Simulation summary

CsRbSe5 (space group Cm); r2SCAN+rVV10; C46: -4.7 GPa